When hexagonal EuNi$_4$B (#191) is calculated with r2SCAN meta-GGA, the resistivity–mean free path product along the worst axis is 21.6 ×10⁻¹⁶ Ω m² and the current spin polarisation P is -39 %.
When Sc2ZrFe (Imm2) is calculated with r2SCAN meta-GGA, the resistivity–mean free path product along the worst axis is 35.5 ×10⁻¹⁶ Ω m².